compound; symmetry; case; functional; remark; formation energy (EF = Eg/2) [eV]
palladium diselenide; P2_1/c; Sb atom occupying a Se lattice site, at the chemical potential limit most favorable to the defect; r2SCAN+rVV10 with HSE06 band edges; further charges may be stable; 0.91
K2GeAs2; Ibam; H in an interstitial position, at the chemical potential limit most favorable to the defect; r2SCAN+rVV10 with HSE06 band edges; -; 1.42
InGa7As8; F-43m; interstitial H, in the growth that favours it most; r2SCAN with HSE06 band edges; -; 1.95
hexagonal zinc(II) sulfide; -; O atom occupying a S lattice site, at the chemical potential limit most favorable to the defect; r2SCAN with HSE06 band edges; -; 0.63
strontium zirconium oxide Sr2ZrO4; Pbam; O vacancy defect, 4g (0.21, 0.05, 0), in the defect's most favourable growth limit; r2SCAN with HSE06 band edges; further charges may be stable; -1.43
sulvanite-type copper tantalum sulfide; P-43m; F atom occupying a S lattice site, at the chemical potential limit most favorable to the defect; r2SCAN with HSE06 band edges; -; 1.98
AgIn3P2Se2; P-4m2; F atom occupying a Se lattice site, at the chemical potential limit most favorable to the defect; r2SCAN+rVV10 with HSE06 band edges; further charges may be stable; 1.09
Ag2CdGeTe3Se; Cm; Te-on-Se antisite, at the chemical potential limit most favorable to the defect; r2SCAN+rVV10 with HSE06 band edges; -; -0.06